Simulation summary

AuBe/a-HfO2 stack | DFT-r2SCAN (remark: a learned potential made the glass) | metal work function after separation from the dielectric 4.17 eV | work of separation W_sep without relaxation 2.81 J/m²